When scheelite-type hafnium germanate (+1.2% uniaxial strain parallel to [100]) is calculated with r2SCAN, the lowest optical phonon at the zone centre (negative if imaginary) is 141.5 cm⁻¹, the mean electronic relative permittivity is 4.350 and the long-wavelength refractive index (mean over directions) is 2.086. When the Ba-Au-Zn-Ga compound Ba$_2$Au$_3$Zn$_4$Ga [P$\bar{4}$m2] is calculated with r2SCAN, the unscreened plasma energy of free electrons is 4.11 eV, the least unscreened plasma energy over polarisations is 2.95 eV, the lowest plasmon is 9.44 eV, the plasmonic quality −ε1/ε2 at 633 nm is 0.65, the sunlight absorbed by an opaque piece is 32 % and the daylight through a 10 nm film is 26 %. We ran r²SCAN with HSE06 band edges on nitrogen incorporated on the oxygen sublattice (NO) in calcium metasilicate-walstromite (2i, frac. coords. 0.45 0.69 0.86, growth conditions minimizing the defect's E$_{form}$) and found that its formation energy with Fermi level in mid gap is 1.43 eV. We ran r²SCAN+rVV10 on La3CSb [Cmcm] and found that its nearest neighbours (La–C) is 2.69 Å and its nearest neighbours (La–Sb) is 3.33 Å. When ScFeP [P-62m] is calculated with r2SCAN, the colour CIELAB (L*) is 74, the colour CIELAB (a*) is 1, the colour CIELAB (b*) is 1 and the colour CIELAB (C*) is 1. When ordered In$_{4.5}$Ga$_{0.5}$Pb [P4/mmm] is calculated with r2SCAN, the formation energy is 0.03 eV per atom. We ran r2SCAN on rhombohedral Ca8Pd7ThF48 [R-3] and found that its density is 3.90 g/cm³, its energy above competing phases is 20 meV/atom and its cohesive energy is 4.18 eV/atom. When the strontium lithium gold oxide Sr$_2$LiAuO$_4$ [P4/mmm] is calculated with MS-PBEl, the formation energy is -1.87 eV per atom.